Simulation summary

Compound, Space group, System, Theory, Result
CaZrO3, Cmcm, at 300 K, DFT (r2SCAN), median speed of heat-carrying phonons along the lowest-κ direction 2.4 km s⁻¹; median lifetime of heat-carrying phonons along the direction of lowest thermal conductivity 6.1 ps
SrGa, Pnma, -, DFT (r2SCAN), reflectance (λ = 450 nm) 41 %; reflectance (λ = 550 nm) 49 %; reflectance (λ = 633 nm) 48 %; reflectance (λ = 650 nm) 47 %